| compound | symmetry | system | method | remark | result |
|---|---|---|---|---|---|
| wurtzite aluminium nitride | - | vacancy-assisted diffusion of substitutional C on N sites, net charge 0 | HSE | this method missed its lab check | migration barrier in the (0 0 1) plane 5.00 eV |
| monoclinic hafnium(IV) oxide | P2<sub>1</sub>/c, No. 14 | vacancy-assisted diffusion of substitutional Mg on Hf sites, net charge -6 | r²SCAN | The guest and the vacancy have formal charges of one sign, so they may repel, and be kept together only by the definition | migration energy along [0 0 1] 2.11 eV; energy at the top of the highest solute-atom jump 1.87 eV; upper limit of the migration energy within the (1 0 0) plane 2.46 eV; upper bound on the 3D migration barrier 3.42 eV |
| rock-salt magnesium monoxide | Fm-3m, No. 225 | Cl interstitial migration, singly positive | HSE | - | migration barrier for 3D diffusion 2.22 eV |
| zinc-blende cadmium(II) telluride | - | B interstitial migration, triply positive | HSE | this method missed its lab check | activation energy for 3D migration 1.24 eV |
| α-quartz germanium(IV) oxide | P3<sub>1</sub>21, No. 152 | P interstitial migration, singly negative | HSE | In r2SCAN a form with the displaced host atom further from the guest, or the host further rearranged, lies up to 0.3 eV below the lowest compact form | migration barrier for 3D diffusion 2.11 eV |
| zircon-type ZrSiO<sub>4</sub> | I4<sub>1</sub>/amd, No. 141 | Pt interstitial migration, doubly positive | HSE | - | migration energy along [0 0 1] 1.13 eV |
| Si | - | Ga migration by the interstitial mechanism, diamond-cubic, charge +1 | RPA+ on r²SCAN's orbitals | r2SCAN's gap at that k-point is only 0.32 eV in one structure, and the RPA is unsure at small gaps | activation energy for 3D migration 1.30 eV |
| AlAs | - | Mo migration by the interstitial mechanism, zinc-blende, charge 0 | r²SCAN | At the highest saddle the closed shell isn't the lowest electronic state; If the spin changes on the way, to 4 unpaired electrons, the barrier in r2SCAN could be as low as 2.25 eV; If the spin changes on the way, to 4 unpaired electrons, the barrier in HSE06 could be as low as 2.22 eV; If the spin changes on the way, to 2 unpaired electrons, the barrier in r2SCAN in the smaller cell could be as low as 2.72 eV | activation energy for 3D migration 3.23 eV |
| diamond-cubic germanium | Fd-3m, No. 227 | Ru interstitial migration, net charge 0, unpaired electrons: 2 | r²SCAN | - | migration barrier for 3D diffusion 0.47 eV |
| β-gallium sesquioxide | - | Be interstitial migration, doubly positive | r²SCAN | this method missed its lab check | migration energy along the [0 1 0] direction 0.85 eV |
| rock-salt tantalum(IV) carbide | Fm-3m, No. 225 | vacancy-assisted diffusion of substitutional Cr on Ta sites | r²SCAN | The lowest form has the vacancy as far from the guest as the definition allows, so they may repel, and be kept together only by the definition | migration barrier for 3D diffusion 5.09 eV; energy at the top of the highest solute-atom jump 3.39 eV |
| MoS2 | P63/mmc | Si migration by the interstitial mechanism, bulk 2H, charge 0 | HSE | - | migration barrier in the (0 0 1) plane 0.61 eV |